First-principles data

With DFT (r2SCAN), we obtain for Ga1 Zn11 Zr1 (space group C2/m, monoclinic) an interband ε2 (3 eV) of 29 and an interband ε2 (5 eV) of 5.1. With DFT (r2SCAN), we obtain for Bi2 Ti1 Zr3 (space group Immm, orthorhombic) an elastic constant (C11) of 127 GPa, an elastic constant (C12) of 81.2 GPa, an elastic constant (C13) of 79.8 GPa, an elastic constant (C22) of 129 GPa, an elastic constant (C23) of 91.8 GPa and an elastic constant (C33) of 181 GPa. With r2SCAN+rVV10, we obtain for cubic ruthenium(VIII) oxide a density of 3.82 g/cm³, an energy above competing phases of 88 meV/atom and a cohesive energy of 4.30 eV/atom. Measurements on RuO4 (brown) find a density of 3.29 g/cm³. With rVV10, we obtain for molybdenum disulphide (space group P-6m2, hexagonal) a lowest optical phonon at the zone centre (negative if imaginary) of 264.7 cm⁻¹. Calculations on Cu1 Ga5 O8 (space group F-43m, cubic) with DFT (r2SCAN) yield a band centre from the Fermi level (filled shells, Cu 3d) of -0.41 eV, an electrons per atom (filled shells, Ga 4s) of 0.5, a band centre from the Fermi level (filled shells, Ga 4s) of -8.77 eV, an electrons per atom (filled shells, Ga 4p) of 0.7 and a band centre from the Fermi level (filled shells, Ga 4p) of -6.77 eV. With r2SCAN+U, we obtain for Cr2 Mg2 O7 (space group C2/m, monoclinic) a mean Bader charge (Mg) of 1.77 e, a mean Bader charge (Cr) of 2.16 e and a mean Bader charge (O) of -1.12 e. Calculations on Al1 La6 Se5 (space group C2/m, monoclinic) with r2SCAN+rVV10 yield a shear modulus of 35.6 GPa, a Young's modulus of 90.7 GPa, a Poisson ratio of 0.27, a density of 5.98 g/cm³, a hydrostatic bulk modulus of 67.1 GPa and a universal anisotropy index of 2.1. With DFT (r2SCAN), we obtain for Ga1 Ge1 Nb1 (space group Cmcm, orthorhombic) a shear modulus of 96 GPa and a Young's modulus of 236 GPa. With hybrid DFT (HSE06), we obtain for Dy1 Na2 O4 Pr1 (space group I-4m2, tetragonal) (remark: 4f levels left out) a theoretical least direct gap of 5.22 eV. Calculations on LaLuPt2 (space group Amm2) with PET-MAD-S 1.6 (machine-learned potential) yield a volume of 22.8 Å³/atom. With hybrid DFT (HSE06), we obtain for Mg4 Se5 Zn1 (space group R3m, rhombohedral) a formation energy of -1.30 eV/atom. Calculations on Mn1 Ni5 (space group Cm, monoclinic) with DFT (r2SCAN) yield a nearest neighbours (Ni–Ni) of 2.46 Å and a nearest neighbours (Mn–Ni) of 2.48 Å. Calculations on Cr5 Ga2 Ti1 (space group P-4m2, tetragonal) ([100] axis strained uniaxially by +3%) with MS-PBEl yield a density of states within about 0.2 eV of the Fermi level of 0.677 states/eV per atom. Calculations on C15 NbCr2 (space group Fd-3m) (on the r2SCAN structure) with RPA yield a cohesive energy of 4.80 eV per atom. With DFT (PBEsol), we obtain for Ag1 Ba2 Cu1 O8 (space group P1, triclinic) (remark: doubtful: it relaxed to a cell whose proportions differ from the given one's by over 8%) an electron effective mass of 1.97 m_e. Calculations on Al4 As3 Ga1 P2 (space group I-4m2, tetragonal) with DFT (LDA) yield a lowest optical phonon at the zone centre (negative if imaginary) of 72.51 cm⁻¹. With hybrid DFT (HSE06), we obtain for As4 Ga5 P1 (space group I-4, tetragonal) (in the In5PAs4 lattice) a theoretical band gap of 0.00 eV. In experiments on GaP0.2As0.8 (alloy, F-43m), the band gap is 1.67 eV (polycrystal, 1e+17 carriers per cm³, 300 K, direct, electroreflectance). With DFT (r2SCAN), we obtain for Ag7 Mg1 Zn4 (space group P-1, triclinic) a volume of 16.2 Å³/atom. Calculations on Hf6MnP2 (space group P-62m) with DFT (r2SCAN) yield a volume of 18.2 Å³/atom. With DFT (r2SCAN), we obtain for B1 Pt2 Sr1 (space group P6222, hexagonal) an absorption of a small sphere in water (400 to 700 nm) of 19 μm²/μm³ and an absorption of a small sphere in water (700 to 1350 nm) of 5.8 μm²/μm³. With DFT (r2SCAN), we obtain for BaAgGa2Sn (space group Imm2) a mean Bader charge (Ba) of 1.26 e, a mean Bader charge (Ag) of -0.59 e, a mean Bader charge (Ga) of -0.22 e and a mean Bader charge (Sn) of -0.22 e. With r2SCAN+rVV10, we obtain for Ge47Se31Te22 glass (remark: a learned potential made the glass; its conductivities tend to be high) a Cahill-Pohl minimum thermal conductivity at 300 K of 0.33 W/(m K), a Cahill-Pohl minimum thermal conductivity at high temperature of 0.34 W/(m K), a longitudinal speed of sound of 2.70 km/s and a transverse speed of sound of 1.50 km/s. Calculations on Bi1 Co4 O8 (space group C2/m, monoclinic) with r2SCAN+U yield a bulk over shear modulus of 1.84, a longitudinal sound speed of 5.98 km/s, a transverse sound speed of 3.36 km/s, a mean sound speed of 3.74 km/s, a Debye temperature of 491 K and a minimum lattice thermal conductivity of 1.4 W/(m K). Calculations on Li on Mg's site in Mg6CdZnO8 (space group P4/mmm) (site 1a at 0 0 0) with hybrid DFT (HSE06) yield a transition level above valence band (0/-1) of 0.04 eV and a transition level below conduction band (0/-1) of 2.92 eV. Calculations on F6 Hf1 Mn1 (space group R-3, rhombohedral) with r2SCAN+U yield a hole mass (in the ab plane) of 39 m_e. Calculations on CoRh5S8 (space group F-43m) with DFT (r2SCAN) yield a magnetic moment of 0.00 μB/atom. With DFT (r2SCAN), we obtain for the (112) facet of Ce1 In4 Pd1 (space group Cmcm, orthorhombic) a work function of 4.01 eV. With DFT (r2SCAN), we obtain for As1 C2 Sb1 Ti4 (space group P-6m2, hexagonal) a states at the Fermi level per eV per atom of its element (Ti 3d) of 0.81, a states at the Fermi level per eV per atom of its element (C 2p) of 0.089, a states at the Fermi level per eV per atom of its element (Sb 5s) of 0.046, a states at the Fermi level per eV per atom of its element (Sb 5p) of 0.50, a states at the Fermi level per eV per atom of its element (As 4s) of 0.013 and a states at the Fermi level per eV per atom of its element (As 4p) of 0.26. Calculations on Cl6 Na1 Sn1 Tb1 (space group P-31c, trigonal) with r2SCAN+rVV10 yield a hole mass (in the ab plane) of 0.75 m_e and a hole mass (along c) of 0.73 m_e. With DFT (PBEsol), we obtain for Hg2 Pb4 Se5 Te1 (space group P-3m1, trigonal) a volume of 27.2 Å³/atom. With r2SCAN+U, we obtain for Cu2 Ni1 O4 (space group C2/c, monoclinic) an elastic constant (C11) of 232 GPa, an elastic constant (C12) of 111 GPa, an elastic constant (C13) of 123 GPa, an elastic constant (C22) of 315 GPa, an elastic constant (C23) of 68.0 GPa and an elastic constant (C33) of 202 GPa. With r2SCAN+rVV10, we obtain for the (10-11) facet of Cr1 In1 O3 (space group R-3, rhombohedral) (8.6 Å thin film) a largest spin moment on one atom of 2.470 μB.